Simulation summary

Pd3Hg [I4/mmm] was studied in r2SCAN-L, where its conventional cell volume (8 atoms) equals 132.8 Å³. VGaO3 [#161] was studied in r2SCAN+U, where its unit cell volume (hexagonal axes) equals 299.4 Å³ and its number of formula units Z equals 6. Within DFT (PBEsol), B2 GaNi [#221] is found to have a cell volume of 23.92 Å³ and a number of atoms in the cell of 2. Within DFT (PBEsol), TiMoHfN3 [#44] is found to have a unit-cell volume (12 atoms) of 122.7 Å³.